DFT results

Within r²SCAN with HSE06 band edges, a fluorine-site vacancy (V(F)) in ErMoO₄F (#14) (growth conditions giving the lowest defect formation energy) (remark: further charges may be stable) is found to have an energy of formation for net charge +1 with the electron chemical potential at the VBM of -3.20 eV and an energy of formation for net charge 0 with the electron chemical potential at the VBM of 0.85 eV. Within r²SCAN+rVV10, amorphous Ge₃₃Te₃₁As₃₀Sb₆ (remark: a learned potential made the glass) is found to have a harmonic specific heat at 100 K of 0.196 J g⁻¹ K⁻¹, a harmonic specific heat at 150 K of 0.229 J g⁻¹ K⁻¹, a harmonic specific heat at 200 K of 0.244 J g⁻¹ K⁻¹, a harmonic specific heat at 250 K of 0.252 J g⁻¹ K⁻¹, a harmonic specific heat at room temperature of 0.256 J g⁻¹ K⁻¹ and a harmonic specific heat at 400 K of 0.261 J g⁻¹ K⁻¹. Within r²SCAN, ScHf₂Co (#63) is found to have a magnetization of 0.054 T and a Fermi-level spin polarization of 6 %. Pd₅Bi₂Se₂ (#12) was studied in r²SCAN, where its Fermi-level density of states g(E_F) in the presence of SOC equals 0.40 per eV per atom.